First-principles data

cubic intermetallic TaCo2Sn (Fm-3m) by MACE-MPA-0 (machine-learned potential) => unit cell volume (Z = 4) 228.7 Å³
rhombohedral magnesium aluminum gallium oxide (Mg2AlGa3O8) (R-3m) by N12-SX => cell volume V (hexagonal axes) 423.8 Å³, number of formula units Z 3
monoclinic F1 Li4 O4 Ta1 (C2/m) by r2SCAN => conventional cell volume (40 atoms) 364.0 Å³, volume per atom 9.100 Å³
SrCa2V2O8 (R-3) by r²SCAN+U => unit cell volume (hexagonal axes, Z = 3) 509.3 Å³
tetragonal intermetallic Mn3Os (I4mm) by r2SCAN => cell volume (Z = 2) 111.7 Å³
triclinic Sc2 Se1 Te1 (P1) by PBEsol => unit cell volume 354.3 Å³, number of formula units Z 4, volume per atom 22.14 Å³
orthorhombic B6 Ba2 Ir3 Os3 Sr1 (Cmme) by r2SCAN => cell volume V (60 atoms) 1062 Å³
Ag4TeSe (P21) by PET-OMAD-S+D3(BJ) (machine-learned potential) (remark: doubtful: it relaxed to a cell whose proportions differ from the given one's by over 8%) => unit-cell volume 230.6 Å³, number of atoms in the cell 12
rhombohedral lithium calcium ruthenium oxide (LiCa3RuO6) (R-3c) by r2SCAN => unit cell volume (hexagonal axes, 66 atoms) 786.7 Å³, volume per atom 11.92 Å³
orthorhombic palladium zirconium fluoride (PdZrF8) (Pmn2_1) by r²SCAN+rVV10 => conventional cell volume (80 atoms) 967.2 Å³, volume per atom 12.09 Å³
monoclinic Ga17 N3 O21 (Cm) by r²SCAN+rVV10 => conventional cell volume (82 atoms) 839.7 Å³
tetragonal potassium copper carbide (KCuC2) (P4/mmm) by PBEsol => cell volume V (Z = 1) 87.65 Å³
orthorhombic gallium aluminum antimonide (GaAl3Sb4) (Amm2) by PET-MAD-S 1.6 (machine-learned potential) => volume of the unit cell 470.5 Å³, number of formula units Z 2
monoclinic O4 P1 Sb1 (P2_1/m) by r²SCAN+rVV10 => unit cell volume 161.4 Å³, number of formula units Z 2
tetragonal beryllium magnesium zinc telluride (BeMgZn2Te4) (P-42m) by TM => unit-cell volume (Z = 1) 219.9 Å³, volume per atom 27.49 Å³
tetragonal InTe (I4/mcm) by LDA => conventional cell volume (16 atoms) 468.6 Å³, volume per atom 29.29 Å³
tetragonal strontium copper bromide (SrCuBr4) (I4/mcm) by r2SCAN => volume of the unit cell (24 atoms) 713.3 Å³
Hf4NiGa (I422) by r2SCAN => unit cell volume (Z = 2) 223.8 Å³, volume per atom 18.65 Å³
orthorhombic Cl1 Ga1 Te1 (Pnnm) by HSE06+D3 => unit cell volume (Z = 4) 333.0 Å³
full-Heusler Fe2TiSi by r2SCAN => unit cell volume 179.8 Å³, number of formula units Z 4, volume per atom 11.24 Å³
Pb2MgS2Se (P-3m1) by rev-vdW-DF2 => volume of the conventional unit cell (6 atoms) 150.2 Å³
HfTaN2 (P-3m1) by r2SCAN => cell volume (Z = 1) 45.39 Å³, volume per atom 11.35 Å³
trigonal Hg2 Mn4 S5 Se1 (P3m1) by r2SCAN => unit cell volume (12 atoms) 289.4 Å³, volume per atom 24.12 Å³
C (Fd-3m) by PBE => unit-cell volume (8 atoms) 45.43 Å³